First-principles data

Li2FeV(PO4)2F2 [P-1] by r2SCAN+U → hole mass (at 19° from [101]) 10 m_e, hole mass (at 2° from [10−1]) 25 m_e